* Mg3Hf4Zr2 (space group P-1): r²SCAN+SOC cell volume V (Z = 1) 205.4 Å³, volume per atom 22.82 Å³
* D4-ordered silver antimony telluride: r2SCAN unit cell volume (Z = 16) 1815 Å³
* ZrPdLi (space group Fmm2, No. 42): HSE06 cell volume V 204.9 Å³, number of atoms in the cell 12
* ordered HfSi$_{0.75}$Ge$_{0.25}$ (space group P2/m, No. 10): PET-OMat-S (machine-learned potential) cell volume 144.9 Å³, number of atoms in the cell 8
* cubic SrHfO3 (space group Pm-3m): PET-MAD-S 1.6 (machine-learned potential) unit cell volume 69.70 Å³, number of formula units Z 1
* C$_2$H$_2$BrN$_3$Zn (space group P2$_1$/c, No. 14): r²SCAN+rVV10 volume of the conventional unit cell 527.0 Å³, number of formula units Z 4, volume per atom 14.64 Å³
* 3R-niobium disulphide: r²SCAN+rVV10 unit cell volume (hexagonal axes) 178.0 Å³, number of atoms in the cell 9
* In$_5$Sb$_4$Bi (space group I$\bar{4}$m2, No. 119): PET-OMAD-S (machine-learned potential) unit-cell volume (Z = 2) 703.7 Å³
* C15 ZrFe2 (space group Fd-3m): r2SCAN unit cell volume 357.9 Å³, number of atoms in the cell 24, volume per atom 14.91 Å³
* Cd$_2$PtO$_4$ (space group Pbam, No. 55): optB86b-vdW unit cell volume (Z = 2) 174.9 Å³
* NbPt (space group Pmma, No. 51): SevenNet-0 (machine-learned potential) unit-cell volume 66.65 Å³, number of formula units Z 2
* Pt$_2$Ni$_2$SiGe$_3$ (space group Pm, No. 6): PBEsol unit cell volume (8 atoms) 116.0 Å³, volume per atom 14.50 Å³
* Zn$_4$Fe$_{19}$O$_{32}$ (space group Cm, No. 8): r²SCAN+U unit cell volume 1202 Å³, number of atoms in the cell 110, volume per atom 10.93 Å³
* Ga$_4$AsP$_3$ (space group P$\bar{4}$3m, No. 215): PBE cell volume 172.2 Å³, number of formula units Z 1
* tantala (Ta$_2$O$_5$) (space group C2/c, No. 15): HSE06 unit cell volume 385.3 Å³, number of atoms in the cell 28
* B$_5$C$_2$N$_5$ (space group Cc, No. 9): r²SCAN+rVV10 unit cell volume 1272 Å³, number of atoms in the cell 144
* In$_2$Bi (space group I4/mmm, No. 139): r²SCAN+rVV10 volume of the unit cell (6 atoms) 168.2 Å³
* Co2AgAl (space group P3m1): PBEsol volume of the unit cell 52.30 Å³, number of formula units Z 1
* rubidium copper trichloride (RbCuCl$_3$) (space group C2/c, No. 15): r2SCAN conventional cell volume 518.2 Å³, number of atoms in the cell 20
* Ta$_4$Co$_8$Ga$_3$Al (space group P4/mmm, No. 123): r2SCAN cell volume 206.9 Å³, number of formula units Z 1
* AgCuIn$_4$ (space group P4/mmm, No. 123): HISS unit cell volume (Z = 1) 134.8 Å³, volume per atom 22.46 Å³
* Y$_3$O (space group R$\bar{3}$c, No. 167): vdW-DF-cx volume of the unit cell (hexagonal axes, 24 atoms) 538.6 Å³, volume per atom 22.44 Å³
* ScPb (space group Pnma, No. 62): PBEsol conventional cell volume 196.3 Å³, number of formula units Z 4
* BAl$_6$P$_2$As$_5$ (space group Imm2, No. 44): PBEsol unit cell volume (28 atoms) 582.0 Å³